DFT results

NaNiF3 (Cmcm); HSE; computed least direct gap 6.35 eV
Hf3Si (Pm-3m), (111) surface, 4.9 Å film; r²SCAN; mean distance to the nearest neighbour 2.884 Å; distance between the film's outermost nuclei 2.368 Å; shortest distance between two atoms 2.884 Å
Ba3SSe2 (P-3m1), under biaxial strain of +2% in the (11-20) plane; MACE-MPA-0 (machine-learned potential); volume 37 Å³/atom
Mg15Hf15VRuB64 (P6/mmm); r²SCAN (remark: the magnetic order is undecided); largest atomic moment 0.96 μB; magnetisation 0.01 T; size of the spin polarisation at Fermi level 1 %
NbP2S8 (P-4n2), (001) face, S-terminated, with 2 S, P and S beneath, from the bulk band edges; HSE; surface ionization energy 6.2 eV
CaFe2O4-type BaDy2O4; r²SCAN; electrons per atom (filled shells, Ba 5p) 5.9; band centre from the valence band top (filled shells, Ba 5p) -10.66 eV; electrons per atom (filled shells, Dy 5d) 1.3; band centre from the valence band top (filled shells, Dy 5d) -1.92 eV; electrons per atom (filled shells, O 2p) 5.0; band centre from the valence band top (filled shells, O 2p) -1.31 eV
Na2Zn(PO4)(OH) (P21/c), temperature: 300 K; r²SCAN; cubic forces at classical thermal displacements percent of harmonic 16
La2RhIrB2N2 (P-4m2); r²SCAN; mean Bader charge (La) 1.78 e; mean Bader charge (Rh) -0.44 e; mean Bader charge (Ir) -0.79 e; mean Bader charge (B) 0.83 e; mean Bader charge (N) -2.00 e
TaPt2 (Immm), (101) surface; r²SCAN; work function 5.0 eV
HgVAsO6 (P312); r²SCAN; field gradient Vzz (V) 2.22 ×10²¹ V/m²; field gradient's asymmetry (V) 0.00; quadrupole coupling size (V) 2.79 MHz; highest NQR line (V) 0.598 MHz; field gradient's asymmetry (As) 0.00
Nb5VMo4 (P4/mmm); r²SCAN; mean Bader charge (Nb) 0.45 e; mean Bader charge (V) 0.17 e; mean Bader charge (Mo) -0.60 e
MgRhNiIn (F-43m), neutral indium on the nickel site, 32-atom simulation cell; r²SCAN; mean outward shift of the defect site's first shell of neighbours 0.129 Å; largest shift of a host atom 0.132 Å
SrNi4O8 (R-3m); HSE; volume 13 Å³/atom
413 MAX phase AlTi4N3; r2SCAN+DMFT at 600 K with no U on the anions; weight of the conductivity under 0.5 eV by DMFT, as a share of the bands' 105 %; daylight transmittance of a 10 nm film by DMFT 27.9 %; solar absorptance of a metal's flat surface by DMFT 40 %; absorption coefficient at 633 nm by DMFT 80.3 per μm; reflectance at 633 nm by DMFT 66 %; paramagnet's gap in DMFT's optics 0.0 eV; vs experiment: band gap 0 eV (a metal, no gap)
Ni4PdAlAs (P4/mmm); r²SCAN; reflectance (450 nm) 58 %; reflectance (550 nm) 62 %; reflectance (633 nm) 67 %; reflectance (650 nm) 67 %
La2PdPt3As4 (P-4m2); r²SCAN; energy of formation -1.1 eV/atom
ScHfNb2C4 (R3m); r²SCAN; shear modulus 189 GPa; Young's modulus 454 GPa; Poisson ratio 0.20; density 8.01 g/cm³; hydrostatic bulk modulus 252 GPa; universal anisotropy index 0.03
PbThTe3 (Fddd), temperature: 300; r²SCAN; lattice thermal conductivity in its best direction at 300 K by the Boltzmann equation in r2SCAN 0.77 W/(m K); mean lattice thermal conductivity with one isotope of each element at 300 K by the Boltzmann equation in r2SCAN 0.63 W/(m K); share of the heat-carrying phonons' scattering that is by four-phonon collisions at 300 K by the Boltzmann equation in r2SCAN 12.4 %; free path beyond which half of the heat is carried at 300 K by the Boltzmann equation in r2SCAN 29.5 nm; lattice thermal conductivity along a at 300 K by the Boltzmann equation in r2SCAN 0.47 W/(m K); lattice thermal conductivity along b at 300 K by the Boltzmann equation in r2SCAN 0.77 W/(m K)
NiSn4 (Fddd); r²SCAN; electrons per atom (filled shells, Ni 3d) 8.9; band centre from the Fermi level (filled shells, Ni 3d) -2.08 eV; electrons per atom (filled shells, Sn 5s) 1.5; band centre from the Fermi level (filled shells, Sn 5s) -7.24 eV; electrons per atom (filled shells, Sn 5p) 2.5; band centre from the Fermi level (filled shells, Sn 5p) -3.39 eV
PtGeS (Pca21); r²SCAN; energy of formation -0.7 eV/atom
InSbSe (Pm); r2SCAN+rVV10; hole density of states mass 1.2 m_e; effective density of valence states at 300 K 3.5e+19 per cm³; distance to the next valence band 0.67 eV
HfTiAl (P63/mmc); RPA@r2SCAN; energy of formation -0.2 eV/atom
SnGe4Si (Imm2); GGA-PBEsol; elastic Debye temperature 323.8 K
Co2AuZn3 (Cmmm); r2SCAN+SOC; orbital moments (spins along b, Co) 0.064 μB; orbital moments (spins along b, Au) 0.001 μB; orbital moments (spins along a, Co) 0.063 μB